We ran r²SCAN on MoLi$_2$NaO$_4$ [No. 112] and found that its reciprocal of the direction-averaged inverse hole effective mass is 2.568 m0, its highest spin magnetic moment among all atomic sites is 0.715 Bohr magnetons, its median optical transition energy E$_{med}$ is 7.514 eV and its ΔE vs. I-42m order is 28.16 meV per atom.
When a sheet of Sn4Se3Te (on the lattice of Ge4Se3Te) is calculated with LDA (remark: doubtful: the gap is so narrow that the bands may be inverted), the reciprocal of the direction-averaged inverse hole effective mass is 0.095 m0.